r2SCAN+U gives monoclinic Ni3 O16 Te3 Ti2 [Cm] an effective mass of electrons of 0.76 m0.
r2SCAN+U gives rhombohedral Cr3 Ni1 O24 S6 [R3] (remark: without LO-TO splitting) a highest phonon wavenumber at q = 0 (without LO–TO splitting) of 1262 cm-1.
r²SCAN gives the (110) surface of cubic ordered In₀.₇₅Ga₀.₂₅P [P-43m] (outermost layer P, subsurface 2 In, from the bulk band edges) a surface IP of 5.3 eV.
r²SCAN predicts that Cu5Au2Zn4 [C2/m] (remark: metallic, and in good metals electrons carry most of the heat) has a bulk/shear modulus ratio of 3.93, a speed of longitudinal sound waves of 4.13 km s⁻¹, a shear sound velocity of 1.80 km s⁻¹, a vm of 2.03 km s⁻¹, a Debye temperature of 255 K and a κL,min of 0.76 W/m·K.
HSE gives monoclinic Ba2 Bi1 O6 Tl1 [C2/m] a calculated band gap of 0.5 eV.
r2SCAN shifted to the HSE06 gap gives orthorhombic Ni3 Se8 Ta2 [Pbam] a calculated blueshift of the absorption onset from the bandgap of 0.34 eV, a lowest photon energy with direct absorption coefficient α_dir ≥ 10 μm⁻¹ of 1.42 eV, an α_direct at λ = 589 nm of 38 per μm and a maximum theoretical PV efficiency for a 0.5-micrometer-thick absorber (direct absorption only) of 21.0 %.
GGA-PBEsol gives triclinic Cl3 Cu1 I1 Mn1 [P1] a cell volume per atom of 29 Å3/atom.
r²SCAN predicts that monoclinic ordered FeSe₀.₅S₁.₅ [Pm] (at 300 K) has a κL,a of 24 W/m·K, a lattice thermal conductivity along the b axis of 38 W/m·K and a κph ∥ c of 23 W/m·K.
GGA-PBEsol gives tetragonal Cr1 Rh2 Sn1 [I4/mmm] (-1% uniaxial strain along [110]) a net magnetic moment μ of 0.0 μB/atom.
r²SCAN predicts that rhombohedral Co4 Fe3 [R-3m] has a volume magnetization μ0M of 2.34 T and a spin polarization of the density of states at the Fermi level of -59 %.
r²SCAN gives cubic C6 Fe1 K2 N6 Ni1 [Fm-3m] a volume magnetization μ0M of 0.089 T.
r²SCAN gives Cu–Si glass (61 at.% Cu and 39 at.% Si) (remark: a learned potential made the glass; some cells are partly ordered; this method failed its lab check) a thermal conductivity κ at 600 K of 11.2 W/m·K.
PET-OMAD-S (machine-learned potential) gives Ba4Zn [I4/mmm] a C44 of 9.60 GPa, a Poisson's ratio (Voigt–Reuss–Hill average) of 0.168, a vL (polycrystal) of 2.223 km s⁻¹, a transverse acoustic velocity vT in polycrystalline form of 1.404 km s⁻¹ and an elastic Debye temperature θD of 127.5 K.
r2SCAN+U+rVV10 shifted to the HSE06 gap gives K2TlCrBr6 [P21/c] a n (λ = 589 nm, E at 7° to a) of 2.12, a refractive index (589 nm, nearly ⊥ ab plane) of 2.15 and a RI at 589 nm (along b) of 2.17.
r²SCAN gives monoclinic Cd6 O10 Pr2 [C2/m] a cell volume per atom of 15 Å3/atom.
HSE predicts that monoclinic Mg1 Pb1 Se2 Te2 Zn2 [Cm] (on the lattice of PbZn2CdSe2Te2) (remark: doubtful: this method may have relaxed the cell to another structure than the given one) has a calculated band gap of 2.0 eV.